DFT results

According to GGA-PBEsol, antiperovskite Fe₃RhN in Pm3̄m has a volume of the unit cell (5 atoms) of 53.81 Å³ and a volume per atom of 10.76 Å³.
According to r²SCAN, LaCeSiI in P3m1 has a cell volume (4 atoms) of 132.5 Å³.
At the GGA-PBEsol level, GeO₂ in P6₄22 shows a cell volume of 147.8 Å³ and a number of formula units Z of 3.
According to vdW-DF3-opt1, Pb₃Sn₂S₂Se₃ in R3m has a unit cell volume (hexagonal axes) of 805.2 Å³, a number of formula units Z of 3 and a volume per atom of 26.84 Å³.